r²SCAN gives Ho2NiPt6 (R-3m) a cell volume V (hexagonal axes, Z = 3) of 470.1 Å³ and a volume per atom of 17.41 Å³.